First-principles data

MACE-MPA-0 (machine-learned potential) gives VRhCoIr (space group Pmmm) a volume of the conventional unit cell (4 atoms) of 52.31 Å³.
PET-OMAD-S (machine-learned potential) gives O2 Ru1 (space group Pa-3) a unit cell volume of 111.9 Å³ and a number of atoms in the cell of 12.
r²SCAN predicts that Ge2 O6 Rb2 Zn1 (space group C2221) has a unit cell volume (44 atoms) of 714.6 Å³ and a volume per atom of 16.24 Å³.
r²SCAN gives Ir1 Mn1 Sn1 Ti1 (space group F-43m) a conventional cell volume (Z = 4) of 237.7 Å³.
HSE06 predicts that GeO2 (space group Pa-3) has a unit cell volume (Z = 4) of 102.6 Å³.
PBEsol predicts that CsOsF6 (space group R-3m) has a unit cell volume (hexagonal axes) of 446.0 Å³, a number of atoms in the cell of 24 and a volume per atom of 18.58 Å³.
MACE-MPA-0 (machine-learned potential) gives Au1 Cu9 Ni2 (space group P4/mmm) a cell volume (12 atoms) of 148.2 Å³.
PBE+D3(BJ) gives Cd1 F1 Mg1 N1 (space group P3m1) a volume of the unit cell of 61.22 Å³ and a number of formula units Z of 1.
PBEsol gives Cu2 Ir1 (space group I4/mmm) a unit-cell volume of 74.14 Å³ and a number of atoms in the cell of 6.
HSE03 gives zinc-blende CdS a unit cell volume of 205.4 Å³, a number of formula units Z of 4 and a volume per atom of 25.67 Å³.
SCAN predicts that Ni1 Pt1 Ru2 (space group P-6m2) has a unit cell volume (Z = 1) of 51.90 Å³.
PBEsol+D3(BJ) predicts that KBiS2 (space group R-3m) has a volume of the conventional unit cell (hexagonal axes) of 310.5 Å³ and a number of formula units Z of 3.
HSE06 gives Cs2 Mn1 O4 Rb1 (space group Imm2) a conventional cell volume (Z = 2) of 371.6 Å³ and a volume per atom of 23.23 Å³.
PBEsol gives Ge3 Se1 Sn2 Te4 (space group Cm) a unit cell volume of 552.3 Å³ and a number of atoms in the cell of 20.
r²SCAN gives Co5IrAl6 (space group Cmmm) a conventional cell volume (24 atoms) of 283.2 Å³.
r²SCAN+D4 predicts that Cl3 Nb1 Se1 (space group P2/c) has a unit cell volume of 508.6 Å³ and a number of atoms in the cell of 20.
MACE-MPA-0 (machine-learned potential) predicts that Cd1 Hg1 O2 (space group C2/m) has a volume of the unit cell (8 atoms) of 138.5 Å³.
r²SCAN predicts that Au1 F6 K1 (space group R-3) has a cell volume (hexagonal axes) of 350.4 Å³, a number of formula units Z of 3 and a volume per atom of 14.60 Å³.
HSE06 predicts that marcasite-type RuP2 (space group Pnnm) has a unit cell volume (Z = 2) of 85.62 Å³.
PBE+U gives Co2 O7 Os2 (space group Fd-3m) a conventional cell volume of 998.8 Å³ and a number of formula units Z of 8.
HSE06 gives Ga1 Hf1 Ir2 (space group I4/mmm) a volume of the unit cell of 124.3 Å³ and a number of atoms in the cell of 8.
r²SCAN gives Dy1 Li1 O2 (space group P21/c) a unit cell volume (16 atoms) of 206.9 Å³.
r²SCAN gives Be2 P4 Pb1 Si1 (space group I-4) a cell volume (16 atoms) of 299.0 Å³.
r²SCAN+rVV10 predicts that F1 O2 V1 (space group Cc) has a cell volume V (16 atoms) of 185.3 Å³.
PW91 gives Ga1 Li1 S2 (space group I-42d) a volume of the conventional unit cell (Z = 4) of 327.4 Å³.
r²SCAN predicts that B2 C1 Co3 Mn3 (space group P-62m) has a unit cell volume (9 atoms) of 83.25 Å³.
r²SCAN gives Ga1 Nb2 Zr1 (space group Cmcm) a cell volume of 299.0 Å³ and a number of atoms in the cell of 16.
r²SCAN predicts that Hg3S2Se (space group Cc) has a unit cell volume (Z = 4) of 651.9 Å³.
r²SCAN gives NdSbO4 (space group C2/c) a unit-cell volume of 321.1 Å³ and a number of atoms in the cell of 24.
mBEEF predicts that Br5 Cl1 Rb2 W1 (space group I4mm) has a unit cell volume (Z = 2) of 596.8 Å³ and a volume per atom of 33.16 Å³.
PET-OMat-S (machine-learned potential) predicts that Co3 Fe2 Pt1 (space group Cmmm) has a cell volume V of 146.2 Å³ and a number of atoms in the cell of 12.
PET-OMat-S (machine-learned potential) predicts that B2 Ba2 Ca1 Se6 (space group C2/m) has a volume of the unit cell (Z = 2) of 625.0 Å³.